First-principles data

[r2SCAN+U] Ca3CuNi2(PO4)4 in C2/c, monoclinic: conventional cell volume = 1273 Å³, number of formula units Z = 4, volume per atom = 12.24 Å³
[PBEsol] Sr-Ni-Co-Sn compound SrNiCoSn2 in P4/nmm, tetragonal: conventional cell volume = 201.2 Å³, number of formula units Z = 2, volume per atom = 20.12 Å³
[r2SCAN] RbLiS in P4/nmm: conventional cell volume (Z = 2) = 141.4 Å³
[TPSS] Cs2SnF6 in P-3m1: conventional cell volume (Z = 1) = 189.3 Å³
[HSE06] half-Heusler MnPtSn in F-43m: conventional cell volume (Z = 4) = 244.3 Å³
[PBE] LuTaO4 in P4/nbm: conventional cell volume = 133.6 Å³, number of formula units Z = 2, volume per atom = 11.13 Å³
[PBEsol] GeSi4 in R-3m, rhombohedral: conventional cell volume (hexagonal axes) = 615.5 Å³, number of formula units Z = 6
[PBE] copper scandium oxide CuScO2 in P4/mmm, tetragonal: conventional cell volume (Z = 1) = 42.91 Å³
[rev-vdW-DF2] calcium rhodium oxide CaRh2O6 in P-31m, trigonal: conventional cell volume (9 atoms) = 112.5 Å³, volume per atom = 12.50 Å³
[r2SCAN+rVV10] BaAsO3 in Fm-3m, cubic: conventional cell volume = 517.9 Å³, number of formula units Z = 8
[PBEsol] SrBiNO2 in I4/mcm, tetragonal: conventional cell volume = 295.4 Å³, number of formula units Z = 4
[r2SCAN+D3(BJ)-ATM] calcium cadmium tin phosphide CaCdSn2P4 in I-4, tetragonal: conventional cell volume = 430.5 Å³, number of atoms in the cell = 16